Computed values

* PdAgCuO4 in Imma: r2SCAN cell volume (Z = 4) 331.4 Å³